DFT results

When Ge5Si4C (Imm2) (+0.5% biaxial strain in the (001) plane) is calculated with r2SCAN meta-GGA, the volume is 19.2 Å³ per atom.

When CaBiF6 (P-3) is calculated with DFT (PBEsol), the volume is 21.7 Å³ per atom.